Computed values

compound; space group; method; isochoric specific heat at 298 K [J/(g K)]
W2Sr3O9; C2/c; DFT-r2SCAN; 0.353